DFT results

crystal; symmetry; method; elastic Debye temperature θ_D [K]
W2SnP; P4mm, No. 99; HSE06; 395.7
Ca3Ga; P4/mmm, No. 123; r²SCAN; 277.2